Calculated properties

BeO in F4̄3m, no. 216, temperature: 300 by Boltzmann equation in PBEsol -> PBEsol-BTE ⟨κ_lat⟩ at room temperature 426.17 W/m-K, smallest eigenvalue of κ_lat (PBEsol, phonon BTE, T = 300 K) 426.17 W/m-K, ratio of κ_ph in the most conductive direction to that in the least conductive (300 K, Boltzmann equation, PBEsol) 1.00, mean relative phonon linewidth at room temperature (BTE, PBEsol) 0.2 %, κ_C/(κ_P + κ_C) at room temperature (PBEsol phonon BTE) 0.0 % [lab value: BeO (P63mc): thermal conductivity 240 W/(m K) (substrate ceramic)]